When monoclinic Ca$_5$N$_2$S$_2$ (space group C2/m, #12) is calculated with r²SCAN shifted to the HSE06 gap, the RI at 589 nm (almost normal to the bc plane) is 2.34, the refractive index along the b axis at 589 nm is 2.40 and the index of refraction at 589 nm for light polarized 6° from the c-axis is 2.42.
We ran r²SCAN+rVV10 shifted to the HSE06 gap on trigonal CsCaNdBr$_6$ (cesium calcium neodymium bromide) (space group P$\bar{3}$1c, #163) and found that its index of refraction at 589 nm for light polarized perpendicular to the c-axis is 1.75 and its RI at 589 nm (along c) is 1.74.
When Ra2Cu2NpSe5 (space group C2/m) is calculated with r²SCAN+rVV10 shifted to the HSE06 gap, the index of refraction at 589 nm for light polarized 14° from the c-axis is 2.31, the n(589 nm) at 40° from the a axis is 2.82 and the refractive index along the b axis at 589 nm is 2.97.
When tetragonal Ba$_8$Sb$_4$OF$_2$ (space group I4/mmm, #139) is calculated with r²SCAN+rVV10 shifted to the HSE06 gap, the index of refraction at 589 nm for light polarized perpendicular to the c-axis is 3.08 and the RI at 589 nm (along c) is 3.14.